PBEsol+U run on Ba2CrO6Sb (Fm-3m, No. 225) finished: conventional cell volume = 521.4 Å³, number of formula units Z = 4